Simulation summary

* As$_4$In$_5$P (space group R3m): PET-MAD-S 1.6 (machine-learned potential) volume of the unit cell (hexagonal axes, 30 atoms) 835.7 Å³, volume per atom 27.86 Å³
* TiSiO4 (space group Cmmm): BLYP volume of the unit cell (12 atoms) 116.0 Å³, volume per atom 9.665 Å³
* RaSSrTe (space group R3m): optPBE-vdW volume of the unit cell (hexagonal axes) 445.3 Å³, number of formula units Z 3
* Ba$_2$O$_{22}$Ti$_{13}$ (space group Cmce): PET-OMat-S (machine-learned potential) volume of the unit cell 1679 Å³, number of formula units Z 4, volume per atom 11.35 Å³
* BPt$_3$Y (space group R-3m): DFT-LDA volume of the unit cell (hexagonal axes, Z = 3) 231.1 Å³, volume per atom 15.41 Å³
* HgO$_6$Se$_2$Sr (space group P2$_1$/c): r2SCAN meta-GGA volume of the unit cell (Z = 2) 344.8 Å³
* CsLi2F3 (space group I4/mmm): MS1 volume of the unit cell (Z = 2) 164.0 Å³, volume per atom 13.66 Å³
* MgTi$_2$ (space group C2/m): DFT (PBEsol) volume of the unit cell 110.0 Å³, number of atoms in the cell 6
* ScCu2Ga3 (space group P6/mmm): r2SCAN meta-GGA volume of the unit cell (Z = 1) 92.07 Å³, volume per atom 15.34 Å³
* cubic perovskite barium titanate: r2SCAN+rVV10 volume of the unit cell (5 atoms) 63.16 Å³
* Au$_3$Bi$_2$CsK$_2$ (space group R-3m): r2SCAN+SOC volume of the unit cell (hexagonal axes) 786.4 Å³, number of formula units Z 3, volume per atom 32.77 Å³
* Pt$_4$TiV (space group Pmmm): DFT (PBEsol) volume of the unit cell (Z = 1) 87.30 Å³, volume per atom 14.55 Å³
* Ge$_3$NdV (space group P6$_3$/mmc): r2SCAN meta-GGA volume of the unit cell 192.2 Å³, number of atoms in the cell 10
* CN$_2$Ti$_3$ (space group Immm): DFT (PBEsol) volume of the unit cell (Z = 2) 113.9 Å³
* O$_7$Ru$_2$Zr (space group P2$_1$/c): r2SCAN+rVV10 volume of the unit cell 452.4 Å³, number of atoms in the cell 40
* BiNaSr (space group F-43m): r2SCAN+rVV10 volume of the unit cell 459.4 Å³, number of formula units Z 4, volume per atom 38.28 Å³
* Bi$_4$GeS$_7$ (space group Cm): r2SCAN+rVV10 volume of the unit cell (Z = 2) 594.7 Å³, volume per atom 24.78 Å³
* AlBCu$_2$S$_4$ (space group Pmn2$_1$): DFT (PBE) volume of the unit cell (Z = 2) 263.2 Å³
* MnHfF6 (space group R-3): DFT (PBEsol) volume of the unit cell (hexagonal axes, Z = 3) 405.9 Å³
* CaCl$_6$CsNp (space group P-31c): r2SCAN+rVV10 volume of the unit cell 649.8 Å³, number of formula units Z 2, volume per atom 36.10 Å³
* K3SiF7 (space group P4/mbm): r2SCAN meta-GGA volume of the unit cell 321.0 Å³, number of formula units Z 2
* indium antimonate (space group P2$_1$/c): r2SCAN+rVV10 volume of the unit cell 145.4 Å³, number of atoms in the cell 12
* YHfZr2 (space group P3m1): MACE-MPA-0 (machine-learned potential) volume of the unit cell (Z = 3) 298.8 Å³, volume per atom 24.90 Å³
* Hf$_3$ORh (space group Cmcm): r2SCAN meta-GGA volume of the unit cell 324.6 Å³, number of formula units Z 4